Calculated properties

RbNa5Bi2 (space group P3m1)
functional: r2SCAN+rVV10
volume of the unit cell: 272.1 Å³
number of formula units Z: 1

Co4InTl (space group P-6m2)
functional: DFT-LDA
cell volume: 79.67 Å³
number of formula units Z: 1

Zr2Nb2Ge3 (space group C2/m)
functional: GGA-PBEsol
unit cell volume (14 atoms): 252.0 Å³

La3Ti2N3O4 (space group I-4m2)
functional: r2SCAN meta-GGA
cell volume: 319.7 Å³
number of atoms in the cell: 24
volume per atom: 13.32 Å³

Mg2Zn3Te5 (space group Imm2)
functional: PET-MAD-S 1.6 (machine-learned potential)
cell volume: 609.8 Å³
number of atoms in the cell: 20

HfPd2Au (space group Fmmm)
functional: r2SCAN meta-GGA
unit-cell volume: 263.6 Å³
number of atoms in the cell: 16
volume per atom: 16.47 Å³

TaNi2Cu (space group I-4m2)
functional: r2SCAN+rVV10
cell volume: 98.10 Å³
number of formula units Z: 2
volume per atom: 12.26 Å³

thortveitite (Sc2Si2O7) (space group C2/m)
functional: DFT-LDA
unit-cell volume (Z = 2): 246.9 Å³

Li3Fe2O5 (space group C2/m)
functional: r2SCAN+U
unit cell volume: 347.6 Å³
number of atoms in the cell: 40

MgPdAl (space group Cmcm)
functional: r2SCAN meta-GGA
volume of the unit cell: 205.8 Å³
number of formula units Z: 4

SnSi4GeC4 (space group Cm)
functional: GGA-PBEsol
cell volume V: 260.0 Å³
number of formula units Z: 2

Cs4Na2Li2TeSe3 (space group Fmm2)
functional: GGA-PBEsol
conventional cell volume: 1545 Å³
number of formula units Z: 4

LiZrSe2 (space group P-3m1)
functional: r2SCAN+D3(BJ)
unit cell volume: 78.74 Å³
number of formula units Z: 1
volume per atom: 19.69 Å³

SnTi3CGe3 (space group P3m1)
functional: SevenNet-0 (machine-learned potential)
unit cell volume (Z = 1): 147.6 Å³
volume per atom: 18.45 Å³

SrI2 (space group Fm-3m)
functional: r2SCAN+rVV10
conventional cell volume: 506.8 Å³
number of atoms in the cell: 12
volume per atom: 42.23 Å³

C40 NbSi2 (space group P6222)
functional: GGA-PBEsol
unit-cell volume (9 atoms): 129.5 Å³
volume per atom: 14.38 Å³

Cu2MgGeSe4 (space group Pmn21)
functional: r2SCAN+rVV10
cell volume V: 357.3 Å³
number of atoms in the cell: 16

YScGaN3 (space group P3m1)
functional: GGA-PBEsol
cell volume: 69.60 Å³
number of formula units Z: 1

BeMg2SeS2 (space group Cm)
functional: r2SCAN+D4
volume of the unit cell (Z = 4): 496.9 Å³

Fe3Rh2PtNi2 (space group Cm)
functional: r2SCAN meta-GGA
unit cell volume (16 atoms): 205.2 Å³
volume per atom: 12.83 Å³

ThScAl (space group P4mm)
functional: r2SCAN meta-GGA
cell volume V (12 atoms): 284.8 Å³

Al2Cr2V2O9 (space group P-3c1)
functional: HSE06 hybrid DFT
unit cell volume: 281.7 Å³
number of atoms in the cell: 30

HgSb2SeSCl2 (space group Cm)
functional: HSE06 hybrid DFT
cell volume (14 atoms): 435.8 Å³

Fe2SeS (space group P-6m2)
functional: r2SCAN meta-GGA
unit cell volume: 66.24 Å³
number of formula units Z: 1

AgCdInS3 (space group P21)
functional: r2SCAN meta-GGA
conventional cell volume: 597.6 Å³
number of atoms in the cell: 24

CdZrN2 (space group I41/amd)
functional: WC
cell volume V (Z = 4): 204.6 Å³
volume per atom: 12.79 Å³

Li2TaNbO6 (space group R3)
functional: PW91
conventional cell volume (hexagonal axes, 30 atoms): 328.5 Å³

K2CuCl5 (space group I4mm)
functional: optB86b-vdW
unit cell volume: 417.6 Å³
number of atoms in the cell: 16

RbAuI2Br (space group P-1)
functional: GGA-PBEsol
cell volume V: 369.7 Å³
number of atoms in the cell: 10

YAuSi (space group P63mc)
functional: AM05
cell volume: 119.3 Å³
number of formula units Z: 2

AuCuSc2Te4 (space group I-42m)
functional: GGA-PBEsol
conventional cell volume: 490.8 Å³
number of atoms in the cell: 16

GaAlP2 (space group P-4m2)
functional: GFN1-xTB (tight binding)
conventional cell volume (4 atoms): 87.69 Å³
volume per atom: 21.92 Å³